DFT results

With r2SCAN+U, we obtain for a (101̄) slab of triclinic La₃Mo₂O₁₀ (lanthanum molybdenum oxide) (P1) (top layer O, then O and O and, on the other side, top layer O, then 2 O) a mean surface energy of 0.58 J/m² and a mean tensile surface stress averaged over directions of 1.6 N/m.

Calculations on SrAuP (P-6m2) with r²SCAN yield a formation energy of -1.04 eV/atom.

Calculations on orthorhombic Ti-Ru-Sn compound Ti₅Ru₆Sn (Immm) with r²SCAN yield a bulk modulus of 228 GPa.

Calculations on monoclinic Al₂VBr₈ (aluminum vanadium bromide) (C2/c) with r2SCAN+U+rVV10 yield a net magnetic moment of 0.00 μB/atom.

With r2SCAN+rVV10, we obtain for triclinic C₁₂H₂₀MgN₂ (P1̄) an energy above hull of 148 meV/atom, a cohesive energy of 4.43 eV/atom and a density of 1.18 g/cm³.

Calculations on a (112̄0) slab of rhombohedral NdOF (slab thickness = 3.9 Å) with HSEsol yield a theoretical band gap of 4.43 eV.

Calculations on monoclinic AgZnGeTe₃ (P2₁/c) with r²SCAN yield a density of 5.52 g/cm³, an energy above competing phases of 36 meV/atom and a cohesive energy of 2.72 eV/atom.

With r2SCAN+rVV10, we obtain for cubic BaF2 (Fm-3m) a density of 4.98 g/cm³, an energy above competing phases of -836 meV/atom and a cohesive energy of 5.56 eV/atom. Measurements on BaF2 (Fm-3m) find a density of 4.89 g/cm³ (fluorite, single crystal) and a cohesive energy of 5.31 eV per atom (heats of formation).

With r²SCAN, we obtain for tetragonal EuCrO₄ (europium chromium oxide) (I4₁/amd) (calculated at 600 K) a frequency below which heat is carried (50%) of 51 cm-1 and a frequency below which heat is carried (90%) of 108 cm-1.

Calculations on rhombohedral Zr-Ti-Sn compound ZrTi₆Sn₄ (R3̄m) with r²SCAN yield a states at Fermi level with spin-orbit coupling of 0.59 per eV per atom.

With r2SCAN with spin–orbit coupling, we obtain for hole-type charge carriers in orthorhombic TlHgAsS₃ (Cmce) a Seebeck coefficient at 900 K (doping 1e+18 per cm³) of 738 μV/K, a Seebeck coefficient at 900 K (doping 1e+19 per cm³) of 541 μV/K, a Seebeck coefficient at 900 K (doping 1e+20 per cm³) of 344 μV/K and a Seebeck coefficient at 900 K (doping 1e+21 per cm³) of 156 μV/K.

With vdW-DF3-opt2, we obtain for TiNbGe2Si2 (F222) a density of states within about 0.2 eV of the Fermi level of 0.303 states/eV per atom.

Calculations on monoclinic Fe-Pt-Zn compound Fe₂Pt₈Zn (C2/m) with r2SCAN with spin–orbit coupling yield a magnetic anisotropy constant of 2.26 MJ/m³, a magnetic anisotropy energy of 1.1 meV per magnetic atom, a magnetic anisotropy field of 9.0 T, a magnetic hardness parameter of 2.66, a bound on the energy product of 80 kJ/m³ and a spin magnetisation of 0.63 T.

Calculations on Sc2CuSn6 (Cmmm) with r²SCAN yield a states at the Fermi level per eV per atom of its element (Sc 3d) of 0.50, a states at the Fermi level per eV per atom of its element (Cu 3d) of 0.057, a states at the Fermi level per eV per atom of its element (Sn 5s) of 0.048 and a states at the Fermi level per eV per atom of its element (Sn 5p) of 0.23.

With r²SCAN, we obtain for hexagonal Li-Ru-Rh compound LiRu₇Rh₄ (P6̄m2) a formation energy of -0.01 eV/atom.

With r²SCAN, we obtain for monoclinic KY(CO₃)₂ (C2/c) a bulk over shear modulus of 2.31, a longitudinal sound speed of 5.54 km/s, a transverse sound speed of 2.90 km/s, a mean sound speed of 3.25 km/s, a Debye temperature of 411 K and a minimum lattice thermal conductivity of 1.1 W/(m K).

With r2SCAN+rVV10 with HSE06 band edges, we obtain for Te on Bi's site in LaBi3Te6 (P21/m) (site 2e at 0.96 0.25 0.7) a transition level above valence band (+1/0) of 0.58 eV, a transition level below conduction band (+1/0) of 0.54 eV, a transition level above valence band (0/-1) of 0.61 eV and a transition level below conduction band (0/-1) of 0.51 eV.

Calculations on AuGa (I41/amd) with r²SCAN yield a formation energy of -0.01 eV/atom.

With r²SCAN, we obtain for orthorhombic LaCuSi₂ (lanthanum copper silicide) (Cmcm) a quadrupole coupling size (Cu) of 6.91 MHz and a highest NQR line (Cu) of 3.46 MHz.

Calculations on orthorhombic Nb₂NiB₃ (niobium nickel boride) (Fmmm) with r²SCAN yield a states at the Fermi level per eV per atom of its element (Nb 4d) of 0.30, a states at the Fermi level per eV per atom of its element (Ni 3d) of 0.26 and a states at the Fermi level per eV per atom of its element (B 2p) of 0.057.

With HSE, we obtain for rhombohedral Li₆TlNbO₆ (lithium thallium niobium oxide) (R3̄m) a theoretical band gap of 4.58 eV.

With r2SCAN+U, we obtain for pyroxmangite (MnSiO₃) an electron density of states mass of 0.34 m_e, an effective density of conduction states at 300 K of 4.9e+18 per cm³, a distance to the next conduction band of its spin of 0.58 eV, a distance to the conduction bottom of the other spin of 0.03 eV, a hole mass of 8.7 m_e and a hole density of states mass of 5.4 m_e.

With r²SCAN, we obtain for rock-salt CrN (Fm-3m) a vibrational free energy (50 K) of 75 meV/atom, a vibrational free energy (100 K) of 75 meV/atom, a vibrational free energy (200 K) of 70 meV/atom, a vibrational free energy (298 K) of 59 meV/atom, a vibrational free energy (600 K) of -11 meV/atom and a vibrational free energy (1000 K) of -157 meV/atom.

With HSE06 with spin–orbit coupling, we obtain for hole-type charge carriers in rhombohedral Sr₈CaP₆ (strontium calcium phosphide) (R3̄) a Seebeck coefficient at 300 K (doping 1e+18 per cm³) of 449 μV/K, a Seebeck coefficient at 300 K (doping 1e+19 per cm³) of 256 μV/K, a Seebeck coefficient at 300 K (doping 1e+20 per cm³) of 95 μV/K and a Seebeck coefficient at 300 K (doping 1e+21 per cm³) of 24 μV/K.

With r2SCAN+rVV10, we obtain for trigonal CsHf₂PTe₂ (P3̄m1) a density of 7.91 g/cm³, a cohesive energy of 4.99 eV/atom and a states at Fermi level of 0.24 per eV per atom.

Calculations on 2H-TaSe₂ with r2SCAN+D4 yield a shear modulus of 25 GPa and a Young's modulus of 64 GPa.

Calculations on tetragonal Ca₂Ni₄AgAs₃ (calcium nickel silver arsenide) (P4̄m2) with PET-OMat-S (machine-learned potential) yield a volume of 16.8 Å³/atom.

Calculations on Nb2VSe2S4 (P3m1) with r2SCAN+rVV10 yield a states at the Fermi level of 0.32 per eV per atom.

Calculations on trigonal CaScIrO₆ (calcium scandium iridium oxide) (P3̄1c) with r²SCAN yield a mean on site force constant (Ca) of 98 N/m, a mean on site force constant (Sc) of 190 N/m, a mean on site force constant (Ir) of 777 N/m and a mean on site force constant (O) of 198 N/m.

Calculations on TiSe3 (P21/m) with r2SCAN+D4 yield an exfoliation energy of 18.18 meV/Å².

With r2SCAN+rVV10, we obtain for orthorhombic Ca₃SnCl₂ (calcium tin chloride) (Immm) a volume of 28.3 Å³/atom.

Calculations on triclinic Pb₃Fe₂F₁₂ (lead iron fluoride) (P1̄) with r2SCAN+U yield an electrons per atom (filled shells, F 2p) of 5.6 and a band centre from the valence band top (filled shells, F 2p) of -2.53 eV.